When NaCl-type strontium oxide is calculated with PBEsol+D3, the unit cell volume (Z = 4) is 133.0 Å³.
We ran PET-OMAD-S (machine-learned potential) on Ge2SSe (R-3m) and found that its cell volume (hexagonal axes, 12 atoms) is 242.8 Å³.
When potassium samarium niobium oxide (K3SmNb2O8) (#164) is calculated with DFT (r2SCAN), the cell volume is 252.7 Å³ and the number of formula units Z is 1.
We ran hybrid DFT (HSE06) on potassium tetracyanopalladate(II) (#2) and found that its conventional cell volume is 255.0 Å³ and its number of atoms in the cell is 11.
We ran DFT (r2SCAN) on GeSn4S5 (#166) and found that its unit cell volume (hexagonal axes) is 705.3 Å³ and its number of formula units Z is 3.
We ran optB88-vdW on GaAl2BP4 (#156) and found that its unit cell volume (8 atoms) is 149.2 Å³ and its volume per atom is 18.65 Å³.
We ran DFT (r2SCAN) on WNi3 (C2/m) and found that its volume of the conventional unit cell (Z = 16) is 744.3 Å³ and its volume per atom is 11.63 Å³.
We ran HISS on nickel tantalum phosphide (NiTaP2) (#194) and found that its unit cell volume is 109.0 Å³ and its number of formula units Z is 2.
We ran DFT (r2SCAN) on rubidium sodium magnesium arsenide (RbNaMg2As2) (#99) and found that its volume of the unit cell (6 atoms) is 162.0 Å³.
When hafnium tantalum germanide (Hf3Ta2Ge3) (#193) is calculated with DFT (PBEsol), the cell volume V is 282.9 Å³, the number of atoms in the cell is 16 and the volume per atom is 17.68 Å³.
We ran r2SCAN+rVV10 on cobalt niobium telluride (Co2NbTe6) (#12) and found that its unit cell volume (54 atoms) is 1295 Å³ and its volume per atom is 23.99 Å³.
We ran MACE-MPA-0 (machine-learned potential) on InAlSbAs (#25) and found that its unit cell volume is 117.7 Å³ and its number of formula units Z is 1.
When cesium potassium iodide (Cs2KI3) (#164) is calculated with r2SCAN+D3(BJ)+SOC, the unit cell volume (Z = 1) is 313.8 Å³ and the volume per atom is 52.31 Å³.
When intermetallic HfTiNb8 (#65) is calculated with DFT (PBEsol), the cell volume (20 atoms) is 354.5 Å³.
We ran vdW-DF-cx on calcium tin nitride (CaSnN2) (#122) and found that its cell volume is 248.6 Å³ and its number of formula units Z is 4.
We ran DFT (PBEsol) on Pb6Cd2TeSSe6 (I4mm) and found that its volume of the unit cell is 875.4 Å³ and its number of formula units Z is 2.